First-principles data

We ran DFT-PBEsol on Ga2BiSb (I-42d) (wavelength: 633, thickness: 10) and found that its α_sol (flat surface) is 52 %, its visible light transmittance of a film 10 nm thick is 32 %, its hyperbolic bandwidth is 0.00 eV, its reflectivity difference ΔR between polarisations at λ = 633 nm is 2 points and its red-green coordinate a* minus yellow-blue coordinate b* is 9.0.